First-principles data

With r2SCAN, we obtain for YAl₁₁ (#141) an Y 4d projected DOS at the Fermi level (states/eV per Y atom) of 0.65 and an Al 3p projected DOS at the Fermi level (states/eV per Al atom) of 0.25.

With r2SCAN+rVV10, we obtain for YIn3Se6 (P21/m) a B/G of 2.45, a vl of 3.96 km/s, a shear sound velocity of 2.04 km/s, a Debye velocity of 2.28 km/s, a Debye temperature TD of 233 K and a minimum phonon thermal conductivity of 0.53 W/m-K.

With r2SCAN+rVV10 with HSE06 band edges, we obtain for a film of cubic ZnS(100) on La₂Si₂O₇(011), lattice match 2 a hole barrier from ZnS into La₂Si₂O₇ of 2.14 eV and an electron barrier from La₂Si₂O₇ into ZnS of -1.40 eV.

Calculations on Zn₃GaAl (#12) with r2SCAN yield an absorptive part of the interband relative permittivity at 3 eV of 9.4 and an absorptive part of the interband relative permittivity at 5 eV of 2.0.

Calculations on N_Te in InGa₂Te₃ (#12) (most favourable growth environment for this defect, position 4i, (x, y, z) = (0.15, 0, 0.05)) with r2SCAN+rVV10 with HSE06 band edges yield a defect formation energy at mid-gap of 2.10 eV.

With HSE06, we obtain for interstitial Ru in ZrO2 (P42/nmc) (remark: further charges may be stable) a ZPL of the conduction-band-to-defect transition (initial charge state +3) of 3.56 eV, a Franck-Condon shift dFC for capture of an electron by a center of charge +3 of 0.95 eV, an average phonon energy ⟨ħω⟩ for electron trapping at a defect of charge +3 of 70 meV, a lower-bound estimate of the Huang–Rhys parameter S for electron trapping in charge state +3 of 13.6, a classical electron capture barrier ΔEb (initial charge +3) of 1.81 eV and an emission peak energy for radiative electron capture in charge state +3 of 2.62 eV.

With r2SCAN, we obtain for Tl₃HgCd₂F₉ (#164) an energy separation ΔE to the next valence band of 0.00 eV.

With r2SCAN, we obtain for PtCu₇ (#225) a calculated VBM–CBM gap of 0.00 eV.

With r2SCAN with HSE06 band edges, we obtain for Er_Na in NaErO₂ (#15) (lattice site 4e (0, 0.82, 0.25), growth environment where the defect forms most readily) a defect formation energy at mid-gap of -1.06 eV.

Calculations on Sr₂PdPt₃Sn₄ (#115) with r2SCAN yield an energy width ΔE of the hyperbolic window of 0.00 eV and an average interband ε₂ between 800 and 2500 nm of 39.

Calculations on BaPd(IO₃)₄ (#1) with r2SCAN yield a number of 2p electrons per oxygen atom in filled states of 4.9 and an occupied O 2p band centre relative to the VBM of -3.04 eV.

With r2SCAN+U, we obtain for Na₄NiF₆ (#167) a Nv at 300 K of 5.6e+20 per cm³, an energy separation to the next valence band of the same spin of 0.00 eV and an absolute energy difference between the majority- and minority-spin VBMs of 0.11 eV.